r2SCAN meta-GGA run on monoclinic HfO2 (space group P21/c), (111) surface plane finished: γ_surf = 1.47 J m-2
r2SCAN meta-GGA run on In8Mo(PF6)7F6 (space group P-1), (011) surface plane finished: γ_surf = 0.07 J m-2
r2SCAN meta-GGA run on Co2Ge (space group Pnma), (210) surface plane, top layer CoGe, then Co finished: γ_surf = 1.41 J m-2
r2SCAN meta-GGA run on PtAs2O6 (space group P-31m), (0001) surface plane (remark: may be polar) finished: γ_surf = 1.27 J m-2
r2SCAN+U run on Co3(BO3)2 kotoite, (010) surface plane, top layer O, then half a layer of B, 2 O and 3 Co finished: γ_surf = 1.30 J m-2
r2SCAN meta-GGA run on LaMgZnTaO6 (space group P42/n), (120) surface finished: γ_surf = 1.47 J m-2
DFT-LDA run on LaIr4Ge6 (space group I-42m), (001) surface, 13.4 Å film (remark: doubtful: it includes the strain energy of another functional's geometry) finished: γ_surf = 1.48 J m-2
r2SCAN+rVV10 run on ordered Hg0.25Cd0.75Se2 (space group R-3), (2-1-13) surface plane finished: γ_surf = 0.49 J m-2
r2SCAN meta-GGA run on YCuOTe (space group P4/nmm), (101) surface plane, top layer Te, then CuO finished: γ_surf = 0.70 J m-2
r2SCAN meta-GGA run on Ruddlesden–Popper KLaTiO4, (001) surface plane, top layer K, then O finished: γ_surf = 0.21 J m-2
HSE06 hybrid DFT run on Sn (space group Pa-3), (110) surface, 6.4 Å film (remark: doubtful: it includes the strain energy of another functional's geometry) finished: γ_surf = 0.25 J m-2; vs experiment: Sn (phase not stated): mean surface energy = 0.68 J/m² (at melting point)
r2SCAN meta-GGA run on ordered Hf0.75Zr2.25O (space group R32), (01-15) surface plane finished: γ_surf = 2.11 J m-2
r2SCAN+SOC run on AgCu5 (space group Cmmm), (100) surface plane, 10.9 Å thick layer finished: γ_surf = 1.50 J m-2
r2SCAN+rVV10 run on Ca5GeSe6 (space group C2/m), (111) surface, ending in Ca2Se2 over CaGeSe2 finished: γ_surf = 0.73 J m-2
r2SCAN meta-GGA run on Zr2S3 (space group Fddd), (111) surface plane finished: γ_surf = 0.72 J m-2
r2SCAN meta-GGA run on TiCuSi (space group Pnma), (001) surface plane, top layer Ti, then Si finished: γ_surf = 2.35 J m-2
HSE06 hybrid DFT run on ordered PdSe0.5S1.5 (space group P21), (100) surface plane, 17.3 Å thick layer finished: γ_surf = 0.54 J m-2
r2SCAN meta-GGA run on YScTe2S2 (space group P1), (012) surface plane (remark: may be polar) finished: γ_surf = 0.29 J m-2
r2SCAN meta-GGA run on YWSbO6 (space group P212121), (011) surface plane finished: γ_surf = 0.46 J m-2
r2SCAN+rVV10 run on RbHg2In4 (space group Cmmm), (110) surface plane finished: γ_surf = 0.51 J m-2
MEAM (force field) run on Co6Pd (space group R-3m), (11-20) surface plane, 6.3 Å thick layer finished: γ_surf = 2.11 J m-2
r2SCAN meta-GGA run on Zr5Al3C (space group P63/mcm), (0001) surface plane finished: γ_surf = 1.93 J m-2
MACE-MPA-0 (machine-learned potential) run on Mg2Pd2In3 (space group C2/m), (100) surface, 4.6 Å film finished: γ_surf = 0.79 J m-2
r2SCAN meta-GGA run on Zr2Mo2C3 (space group R-3m), (10-17) surface plane finished: γ_surf = 1.55 J m-2